Simulation summary

cubic Fe1 V3 [Pm-3n], under biaxial strain of -0.75% in the (001) plane; DFT (PBEsol) (remark: without LO-TO splitting); highest Γ-point phonon frequency 374 cm^-1
a-Zr–Y–Hf–O–N (24.8 at.% Zr, 7.4 at.% Y, 3.2 at.% Hf, 59.4 at.% O and 5.2 at.% N); r2SCAN+rVV10 (remark: a learned potential made the glass); electronic dielectric constant εel 4.77; static dielectric constant 24.6